hafnia, migration of the C_O–V_O pair, monoclinic, q = 0 by RPA+ on r²SCAN's orbitals (remark: this method missed its lab check) → [0 1 0] migration barrier 2.87 eV